First-principles data

Formula & Symmetry & Case & Theory & Result & observed \\
\hline
MgCdGe2O6 & R3 & - & PET-OMAD-S (machine-learned potential) & mean linear expansion coefficient α at room temperature 7.988 ppm/K; overall Grueneisen parameter (T = 300 K) 1.296; constant-pressure heat capacity at room temperature 188.9 J/(mol K); S(298.15 K) 172.9 J/(mol K) & - \\
ZrTa2H3 & R-3m & element: H & a learned potential, harmonic, on a structure that the potential relaxed and DFT didn't & upper edge divided by lower edge of the lowest-frequency gap in the phonon spectrum computed with a machine-learning force field (1 without a gap) 4.84; vibrational zero-point energy calculated with a machine learning force field 137.1 meV atom⁻¹; vibrational entropy at 298 K from a machine-learning potential 111.0 J/(mol K); centroid of the H partial VDOS from a machine-learned force field (MLFF) 1332 cm⁻¹; √⟨u²⟩ per Cartesian direction for H at T = 298 K (machine-learned force field) 0.125 Å & - \\
Ba2PbZrO6 & P4/mbm & - & a learned potential, harmonic, on a structure that the potential relaxed and DFT didn't & upper edge divided by lower edge of the lowest-frequency gap in the phonon spectrum computed with a machine-learning force field (1 without a gap) 1.15; vibrational zero-point energy calculated with a machine learning force field 51.2 meV atom⁻¹; vibrational entropy at 298 K from a machine-learning potential 258 J/(mol K) & - \\
L12 TiPd3 & - & - & PET-OMAD-S (machine-learned potential) & lowest Γ-point phonon frequency excluding acoustic modes (imaginary reported as negative) 139.4 cm⁻¹; mean linear expansion coefficient α at room temperature 12.39 ppm/K; overall Grueneisen parameter (T = 300 K) 2.574; constant-pressure heat capacity at room temperature 97.56 J/(mol K); S(298.15 K) 134.36 J/(mol K) & - \\
yttrium monosilicide (YSi) & Pnma & - & a learned potential, quasi-harmonic to first order, at constant pressure, on a structure that the potential relaxed and DFT didn't & MLIP-predicted specific heat at constant pressure at room temperature 46.0 J/(mol K) & - \\
TiAl2B6 & R-3m & - & DFT (PBEsol) & mean linear expansion coefficient α at room temperature 8.108 ppm/K; overall Grueneisen parameter (T = 300 K) 1.631; constant-pressure heat capacity at room temperature 142.74 J/(mol K); S(298.15 K) 103.23 J/(mol K) & - \\
platinum (Pt) & - & - & DFT (PBE) & mean linear expansion coefficient α at room temperature 9.564 ppm/K; overall Grueneisen parameter (T = 300 K) 2.644; constant-pressure heat capacity at room temperature 26.05 J/(mol K); S(298.15 K) 42.76 J/(mol K) & linear thermal expansion coefficient = 8.9 10⁻⁶/K (99.9% pure), Grüneisen parameter = 2.54 (fcc), heat capacity = 25.9 J/(mol K) (historical 1819 measurement), standard entropy = 41.63 J/(mol K) (298.15 K) \\
CaIrSi3 & I4mm & - & PET-OMAD-S (machine-learned potential) & lowest Γ-point phonon frequency excluding acoustic modes (imaginary reported as negative) 131.2 cm⁻¹; mean linear expansion coefficient α at room temperature 13.02 ppm/K; overall Grueneisen parameter (T = 300 K) 1.919; constant-pressure heat capacity at room temperature 114.30 J/(mol K); S(298.15 K) 139.90 J/(mol K) & - \\